DFT results

Formula  Space group  Method  Result
L12 Fe3Ga  -  PBE  volume of the unit cell (Z = 1) 48.87 Å³
Ruddlesden-Popper dibarium stannate  -  MACE-MPA-0 (machine-learned potential)  volume of the unit cell 238.2 Å³; number of formula units Z 2; volume per atom 17.02 Å³
Ge2Si4W3  C2/m, monoclinic  PET-OMAD-S (machine-learned potential)  cell volume 250.0 Å³; number of formula units Z 2; volume per atom 13.89 Å³
F6KLiSi  P4_2/mmc, tetragonal  r²SCAN  unit cell volume (18 atoms) 223.0 Å³
HfS4Zr  C2/m, monoclinic  PBE+D3(BJ)  unit-cell volume (12 atoms) 260.8 Å³
Nb2VMn3  R-3m  r²SCAN  cell volume (hexagonal axes) 256.3 Å³; number of formula units Z 3
Ge2LaRh4  P4_2/mnm, tetragonal  PBEsol  unit cell volume 230.3 Å³; number of formula units Z 2; volume per atom 16.45 Å³
NbO4Ti  Cmmm, orthorhombic  LDA  unit cell volume 129.7 Å³; number of formula units Z 2; volume per atom 10.81 Å³
Hg5SSe4  I-4m2  PET-MAD-S 1.6 (machine-learned potential)  unit cell volume 581.0 Å³; number of atoms in the cell 20; volume per atom 29.05 Å³
Ga2Mo  P6_3/mmc, hexagonal  PW91  unit-cell volume (Z = 4) 205.3 Å³
Mg2Pd4InSb  R-3m  r²SCAN  cell volume V (hexagonal axes, 24 atoms) 403.0 Å³
Co2Mn  Fd-3m, cubic  LDA  cell volume V (Z = 8) 263.2 Å³; volume per atom 10.97 Å³